Computed values

compound	space group	functional	unit cell volume (hexagonal axes) [Å³]	number of atoms in the cell
CdZnSn2O6	R3, no. 146	MACE-MPA-0 (machine-learned potential)	379.7	30